According to r2SCAN+rVV10 with HSE06 band edges, a Cu (111)/LaSeF (10-12) stack, lattice match 2 (remark: this method failed a lab check: a barrier's change between two metals on one substrate) has an electron Schottky barrier of 0.606 eV and a hole Schottky barrier of 1.84 eV.
At the r2SCAN+rVV10 with HSE06 band edges level, ML arsenene/1T-TaS2 (remark: this method failed a lab check: a barrier's change between two contacts, against spectra) shows an electron Schottky barrier of 1.31 eV and a hole Schottky barrier of 0.795 eV.
According to r2SCAN+rVV10 with HSE06 band edges, a Ni3S2 (01-12)/BiScO3 (010) stack (remark: this method failed a lab check: a barrier's change between two metals on one substrate) has an electron Schottky barrier of 1.10 eV and a hole Schottky barrier of 2.49 eV.
At the r2SCAN+rVV10 with HSE06 band edges level, an YGa2 (10-11)/CdTe (110) stack (remark: this method failed a lab check: a barrier's change between two metals on one substrate) shows an electron Schottky barrier of 0.10 eV and a hole Schottky barrier of 1.19 eV.
According to r2SCAN with HSE06 band edges, 3C-SiC (110) with a TaNi3 overlayer (remark: this method failed its lab check) has an electron Schottky barrier of 0.69 eV and a hole Schottky barrier of 1.53 eV.
At the r2SCAN+rVV10 with HSE06 band edges level, a HfTe3 (10-1)/cubic BN (110) stack (remark: this method failed a lab check: a barrier's change between two metals on one substrate) shows an electron Schottky barrier of 2.46 eV and a hole Schottky barrier of 3.33 eV.
At the r2SCAN with HSE06 band edges level, AlGaSb2 (110) with a Rh overlayer (remark: this method failed a lab check: a barrier's change between two contacts on one III–V crystal; this method failed a lab check: a barrier's change between two nitrides or other such compounds on Si or Ge) shows an electron Schottky barrier of 0.47 eV and a hole Schottky barrier of 0.38 eV.
According to r2SCAN with HSE06 band edges, CdSe (000-1) with a TiN overlayer (remark: this method failed a lab check: a barrier's change between two contacts on one III–V crystal; this method failed a lab check: a barrier's change between two nitrides or other such compounds on Si or Ge) has an electron Schottky barrier of 0.66 eV and a hole Schottky barrier of 0.75 eV.
According to r2SCAN+rVV10 with HSE06 band edges, a NbAs (103)/rhombohedral LaAlO3 (11-20) stack (remark: this method failed a lab check: a barrier's change between two metals on one substrate) has an electron Schottky barrier of 1.70 eV and a hole Schottky barrier of 3.54 eV.
At the r2SCAN+rVV10 with HSE06 band edges level, a NbSe2 (0001)/BaF2 (110) stack (remark: this method failed a lab check: a barrier's change between two metals on one substrate) shows an electron Schottky barrier of 6.11 eV and a hole Schottky barrier of 2.72 eV.
At the r2SCAN with HSE06 band edges level, Si (111) with a TiSi overlayer, with segregated Te (remark: this method failed its lab check) shows an electron Schottky barrier of 0.19 eV and a hole Schottky barrier of 0.93 eV.
At the r2SCAN with HSE06 band edges level, 4H-SiC (0001) with a Ti4P3 overlayer (remark: this method failed its lab check) shows an electron Schottky barrier of 0.95 eV and a hole Schottky barrier of 2.18 eV.